DFT results

With r2SCAN+rVV10, we obtain for amorphous As–Te–Se (30 at.% As, 20 at.% Te and 50 at.% Se) (remark: a learned potential made the glass) a S_vib at T = 300 K of 5.33 k_B per atom and an energy of zero-point motion of 23.7 meV atom⁻¹.
Calculations on amorphous In36Zn36Ge28 oxide with r2SCAN+rVV10 (remark: a learned potential made the glass) yield a S_vib at T = 300 K of 2.59 k_B per atom and an energy of zero-point motion of 65.6 meV atom⁻¹.
Calculations on amorphous In₀.₀₅Ge₀.₀₉Sb₀.₂₃Se₀.₆₃ with r2SCAN+rVV10 (remark: a learned potential made the glass) yield a S_vib at T = 300 K of 5.20 k_B per atom and an energy of zero-point motion of 24.1 meV atom⁻¹.
With r2SCAN+rVV10, we obtain for amorphous Si₀.₅Li₀.₂₅Sr₀.₂₅O₁.₃₇₅ (remark: a learned potential made the glass) a S_vib at T = 300 K of 2.09 k_B per atom and an energy of zero-point motion of 86.8 meV atom⁻¹.
With r2SCAN meta-GGA, we obtain for Co₀.₅₆Zr₀.₁₂B₀.₁₁P₀.₂₁ glass (remark: a learned potential made the glass) a S_vib at T = 300 K of 3.09 k_B per atom and an energy of zero-point motion of 48.0 meV atom⁻¹.
Calculations on amorphous Sn₀.₃₉Ga₀.₂₂Zn₀.₂₂Al₀.₁₇O₁.₅₈₅ with r2SCAN+rVV10 (remark: a learned potential made the glass) yield a S_vib at T = 300 K of 2.29 k_B per atom and an energy of zero-point motion of 71.1 meV atom⁻¹.
With r2SCAN+rVV10, we obtain for amorphous Si₀.₄₉Se₀.₅₁ (remark: a learned potential made the glass) a S_vib at T = 300 K of 3.70 k_B per atom and an energy of zero-point motion of 44.2 meV atom⁻¹.
Calculations on amorphous As₀.₄₅Se₀.₅₅ with r2SCAN+rVV10 (remark: a learned potential made the glass) yield a S_vib at T = 300 K of 5.02 k_B per atom and an energy of zero-point motion of 26.3 meV atom⁻¹.
With r2SCAN+rVV10, we obtain for amorphous C-B-H (28 at.% B and 7 at.% H, balance C, 1.862 g/cm3) (remark: a learned potential made the glass) a S_vib at T = 300 K of 0.840 k_B per atom and an energy of zero-point motion of 155 meV atom⁻¹.
Calculations on amorphous Na₂O–K₂O–BaO–Al₂O₃–P₂O₅ (12.1 mol% Na₂O, 13.5 mol% K₂O, 15.9 mol% BaO, 4.3 mol% Al₂O₃, 54.2 mol% P₂O₅) with r2SCAN+rVV10 (remark: a learned potential made the glass) yield a S_vib at T = 300 K of 2.30 k_B per atom and an energy of zero-point motion of 91.7 meV atom⁻¹.
With r2SCAN+rVV10, we obtain for amorphous hafnium silicon oxynitride (Si/(Hf+Si) = 0.4, N/(N+O) = 0.5) (remark: a learned potential made the glass) a S_vib at T = 300 K of 2.07 k_B per atom and an energy of zero-point motion of 84.0 meV atom⁻¹.
With r2SCAN+rVV10, we obtain for amorphous Si59Ca26B15 oxynitride with 39% N (remark: a learned potential made the glass) a S_vib at T = 300 K of 1.71 k_B per atom and an energy of zero-point motion of 101 meV atom⁻¹.
Calculations on amorphous C-H (39 at.% H, balance C, 1.654 g/cm3) with r2SCAN+rVV10 (remark: a learned potential made the glass) yield a S_vib at T = 300 K of 0.726 k_B per atom and an energy of zero-point motion of 220 meV atom⁻¹.
Calculations on amorphous Al53La47 oxide with r2SCAN+rVV10 (remark: a learned potential made the glass) yield a S_vib at T = 300 K of 2.41 k_B per atom and an energy of zero-point motion of 71.4 meV atom⁻¹.
With r2SCAN+rVV10, we obtain for amorphous Si₀.₂₃As₀.₂₆Te₀.₅₁ (remark: a learned potential made the glass) a S_vib at T = 300 K of 4.90 k_B per atom and an energy of zero-point motion of 29.7 meV atom⁻¹.
Calculations on amorphous Al55Ge40Si5 oxide with r2SCAN+rVV10 (remark: a learned potential made the glass) yield a S_vib at T = 300 K of 1.83 k_B per atom and an energy of zero-point motion of 86.8 meV atom⁻¹.